Simulation summary

According to r2SCAN with HSE06 band edges, the point defect Al_Si in garnet-type Ca3In2Si3O12 (remark: further charges may be stable) has a transition level above valence band (0/-1) of 1.62 eV and a transition level below conduction band (0/-1) of 4.04 eV. At the HSE06 hybrid DFT level, In on Zn's site in Zn3P2S8 in P-4n2 (site 4h at 0 0.5 0.02) shows a transition level above valence band (+1/-1) of 2.52 eV and a transition level below conduction band (+1/-1) of 0.94 eV.